First-principles data

tetragonal Y₄Mg₃Fe (P4/mmm, no. 123); r2SCAN meta-GGA; CIE 1976 lightness 75; CIELAB red-green coordinate a* 1; b* -3; chroma in the CIE L*a*b* colour space 4
monoclinic Pb₂HgSn₃Se₆ (C2/m, no. 12); r2SCAN meta-GGA; E_f -0.45 eV atom⁻¹
HfCuGe (P63/mmc); r2SCAN meta-GGA; ρλ along the c-axis 10.32 10⁻¹⁶ Ω m²
AgGaTeSe (Cc); r2SCAN+rVV10; shear modulus of elasticity 17.0 GPa; modulus of elasticity 46.1 GPa; Poisson's coefficient ν 0.36; calculated density 5.86 g cm⁻³; inverse volume compressibility 54.4 GPa; universal elastic anisotropy index 0.83
K2TiBr4Cl2 (C2/m); r2SCAN+rVV10; E_above_hull 1 meV per atom; cohesion energy 3.53 eV atom⁻¹; calculated density 3.35 g cm⁻³
orthorhombic Sb₂STe₂ (Imm2, no. 44), with the lattice vectors of Ga₂STe₂; DFT (PBEsol); theoretical band gap Eg 0.00 eV
orthorhombic Y₃AsS₂ (Immm, no. 71); HSE06 hybrid DFT; theoretical band gap Eg 0.00 eV
YPtF7 (P21/c); r2SCAN meta-GGA; average QTAIM atomic volume of Y 11.8 Å3; average QTAIM atomic volume of Pt 12.1 Å3; average QTAIM atomic volume of F 14.0 Å3
tetragonal In₂TeS₂ (I4₁md, no. 109), temperature: 600 K; r2SCAN+rVV10; intragranular κ_lat along the a axis (grain size 100 nm) 0.62 W/(m·K); grain-interior phonon thermal conductivity parallel to b at 100 nm grain size 0.62 W/(m·K); intragranular κ_lat along the c axis (grain size 100 nm) 0.60 W/(m·K)
Ba4RhTi3O12 (P3m1); r2SCAN meta-GGA; bulk modulus K 133 GPa
monoclinic C₈H₇BrO₄ (P2₁/c, no. 14); r2SCAN+rVV10; principal EFG component Vzz at the Br site 79.9 ×10²¹ V/m²; EFG asymmetry parameter η at the Br site 0.16; unsigned quadrupole coupling constant (QCC) of Br 596 MHz; highest-frequency Br NQR line 299 MHz
BaHfSb2O8 (C2/m), -0.75% biaxial strain in the (001) plane; r2SCAN meta-GGA; average electron effective mass 0.48 m0
tetragonal ordered CdTe₀.₂S₀.₈ (I-4m2, no. 119); HSE06 hybrid DFT; theoretical Eg^dir 1.43 eV; theoretical band gap with SOC 1.20 eV; theoretical minimum direct band gap with spin-orbit coupling 1.20 eV [expt.: CdTe0.2S0.8 (alloy): optical gap 2.0 eV (film, direct allowed transition, Tauc plot); CdTe0.2S0.8 (alloy, wurtzite, P63mc): optical gap 2.0 eV (film, direct allowed transition, optical transmission)]
trigonal Tm₂O₂(CN₂) (P-3m1, no. 164), temperature: 600 K; r2SCAN meta-GGA; intragranular κ_lat along the a axis (grain size 100 nm) 3.8 W/(m·K); grain-interior phonon thermal conductivity parallel to b at 100 nm grain size 3.8 W/(m·K); intragranular κ_lat along the c axis (grain size 100 nm) 2.6 W/(m·K)
L12 Cu3Ag (Pm-3m), (110) surface; r2SCAN meta-GGA; surface energy σ 1.46 J/m^2
monoclinic GaAlO₃, temperature: 600 K; r2SCAN meta-GGA; 100 × F_cubic/F_harmonic at classical thermal displacements 18; percentage share of four-phonon interactions in the scattering of heat-conducting phonons 7; Wigner coherence term as a percentage of total κL 5